Task: estimate the r2SCAN result for Al₅N₃As₂ (space group Cm, No. 8) (remark: without LO-TO splitting).
Answer: top zone-centre optical mode 684 cm-1